crystal & space group & case & theory & remark & substitutional energy [eV] \\
\hline
GaAl4P4As & I-4 & P-site Sb (Sb_P), sublattice concentration 1/16 & PET-OMat-S (machine-learned potential) & - & 1.25 \\
InGa5P4As2 & Cm & Zn substituting for Ga (site 4 of 5), 1 in 15 & LDA & doubtful: it includes the strain energy of another functional's geometry & 0.74 \\
MgCu5 & F-43m & Mg-site Pb (Pb_Mg), sublattice concentration 1/4 & SevenNet-l3i5 (machine-learned potential) & - & 0.99 \\
La4Ti3O12 & R-3 & O-site S (S_O) (4-fold site), sublattice concentration 1/24 & LDA & doubtful: it includes the strain energy of another functional's geometry & 4.23 \\
In2S2Te & I4_1md & S-site Br (Br_S), sublattice concentration 1/12 & r²SCAN & - & 1.02 \\
Cu2ZnSiSe4 & Pmn2_1 & Cu-site As (As_Cu), sublattice concentration 1/8 & GGA-PBEsol & - & 2.16 \\
ordered Si0.5Ge0.25Sn0.25 & P1 & Sn-site Sb (Sb_Sn) (next to 4 Si), sublattice concentration 1/8 & HSE & doubtful: it includes the strain energy of another functional's geometry & 0.35 \\
Ba3ZrRu2O9 & P63/mmc & P substituting for O (next to 2 Ru), 1 in 18 & MACE-MPA-0 (machine-learned potential) & - & 3.94 \\
B20 NiSi & P213 & Bi substituting for Si, 1 in 16 & r2SCAN+SOC & - & 3.41 \\
Sc5In2Al & Fmmm & Al-site Si (Si_Al), sublattice concentration 1/4 & HSE & - & -0.15 \\
HfSe3 & P21/m & Au substituting for Se (site 1 of 3), 1 in 24 & HSE06+D3(BJ) & - & 1.22 \\
B2 RuSi & - & Si-site Li (Li_Si), sublattice concentration 1/16 & r²SCAN & doubtful & -0.63 \\